Computed values

DFT (r2SCAN) gives SrPbPt2O6 (P21/m) a unit cell volume (Z = 2) of 283.2 Å³ and a volume per atom of 14.16 Å³. r2SCAN+rVV10 predicts that Pb5Ti4O13 (C2) has a unit cell volume of 572.4 Å³, a number of atoms in the cell of 44 and a volume per atom of 13.01 Å³. DFT (r2SCAN) gives BaSr₃Au₂ (C2/m, No. 12) a cell volume of 954.2 Å³, a number of atoms in the cell of 24 and a volume per atom of 39.76 Å³. DFT (PBEsol) gives ZrAuIn (P4̄2m, No. 111) a conventional cell volume (12 atoms) of 272.2 Å³. r2SCAN+rVV10 predicts that Fr₂SiCl₆ (Fm3̄m, No. 225) has a cell volume of 1084 Å³ and a number of formula units Z of 4. DFT (r2SCAN) predicts that Sc₂ZrIn (P4/mmm, No. 123) has a unit cell volume (Z = 1) of 92.58 Å³. DFT (r2SCAN) predicts that Li3NbTe4 (P-43m) has a unit cell volume (8 atoms) of 292.2 Å³. PET-OMat-S (machine-learned potential) gives L12 yttrium trialuminide a unit-cell volume (4 atoms) of 77.54 Å³. rev-vdW-DF2 gives IrB (P63/mmc) a unit cell volume of 41.92 Å³, a number of atoms in the cell of 4 and a volume per atom of 10.48 Å³. DFT (r2SCAN) predicts that LuPb₂TaO₆ (P4/mmm, No. 123) has a cell volume V of 143.4 Å³ and a number of formula units Z of 1. DFT (PBEsol) gives La₂Ni₂Sn (P4/mbm, No. 127) a volume of the unit cell of 214.9 Å³, a number of formula units Z of 2 and a volume per atom of 21.49 Å³. DFT (r2SCAN) gives Y6Sb5S (C2/m) a volume of the unit cell of 683.9 Å³, a number of formula units Z of 2 and a volume per atom of 28.50 Å³. SevenNet-0 (machine-learned potential) gives AgZn₂GaO₄ (C2, No. 5) a volume of the unit cell of 211.6 Å³, a number of atoms in the cell of 16 and a volume per atom of 13.22 Å³. DFT (r2SCAN) predicts that SrMgSi₂ (Pnma, No. 62) has a unit cell volume of 728.3 Å³ and a number of atoms in the cell of 32. PET-MAD-S 1.6+D3(BJ) (machine-learned potential) predicts that RbTlSc2S4 (P-6m2) has a cell volume of 187.2 Å³, a number of formula units Z of 1 and a volume per atom of 23.40 Å³. DFT (r2SCAN) predicts that KTl₂MoF₆ (Fm3̄m, No. 225) has a volume of the unit cell (Z = 4) of 738.4 Å³. DFT (r2SCAN) gives Cr3Fe3GeAs2 (P-62m) a cell volume V of 128.1 Å³ and a number of formula units Z of 1. DFT (r2SCAN) predicts that ZrNiGe (Pnma) has a unit cell volume of 186.5 Å³, a number of atoms in the cell of 12 and a volume per atom of 15.54 Å³. DFT (r2SCAN) predicts that In4AlPBi4 (Imm2) has a volume of the conventional unit cell of 682.1 Å³ and a number of atoms in the cell of 20. DFT (PBEsol) predicts that HfPtSi (F-43m) has a cell volume V (12 atoms) of 221.4 Å³. DFT (r2SCAN) predicts that Y₂Mg₃Au₄ (P3̄m1, No. 164) has a volume of the unit cell of 189.0 Å³ and a number of formula units Z of 1. DFT (r2SCAN) predicts that Nb₂PdPt₉ (P4/mmm, No. 123) has a volume of the conventional unit cell of 186.1 Å³ and a number of atoms in the cell of 12. PET-OMAD-S+D3(BJ) (machine-learned potential) predicts that Zn4Sn2SiGeN8 (P1) has a cell volume V (16 atoms) of 188.9 Å³. DFT (PBEsol) predicts that NaCd₂InS₄ (I4̄2m, No. 121) has a conventional cell volume of 409.5 Å³ and a number of atoms in the cell of 16. DFT (r2SCAN) predicts that YPb₃ (Pm3̄m, No. 221) has a unit cell volume (4 atoms) of 114.9 Å³ and a volume per atom of 28.72 Å³. SevenNet-0 (machine-learned potential) gives MnFePt₆ (P4/mmm, No. 123) a unit-cell volume of 119.6 Å³ and a number of formula units Z of 1. r2SCAN+D3(BJ) predicts that GePBr (P6₃mc, No. 186) has a unit cell volume of 139.3 Å³ and a number of formula units Z of 2. SevenNet-0 (machine-learned potential) predicts that Nb₈Au (I4/mmm, No. 139) has a cell volume V of 329.3 Å³ and a number of atoms in the cell of 18. DFT (PBEsol) gives CdZnSeTe (Pmm2) a cell volume of 112.0 Å³ and a number of formula units Z of 1. DFT (PBE) predicts that Cd₂PbSe₃ (I4̄m2, No. 119) has a cell volume (12 atoms) of 396.6 Å³. DFT (PBEsol) gives Zn2Cd4Te5Se (Cm) a unit cell volume (24 atoms) of 742.5 Å³ and a volume per atom of 30.94 Å³. rVV10 gives 3R-WSe2 (R3m) a cell volume V (hexagonal axes) of 192.4 Å³ and a number of atoms in the cell of 9.